Crystal, Space group, Functional, Result
KMg2Cd2As3, R-3m, r2SCAN+rVV10, hole mass (in the ab plane) 0.29 m_e; hole mass (along c) 2.3 m_e
LaY2SnN, P4/mmm, DFT (r2SCAN), resistivity times mean free path along worst axis 15.7 ×10⁻¹⁶ Ω m²
MnTiSe4, P2/m, r2SCAN+rVV10, exfoliation energy 20.7 meV/Å²
Nb2WPd, Cmmm, DFT (r2SCAN), states at Fermi level with spin-orbit coupling 0.55 per eV per atom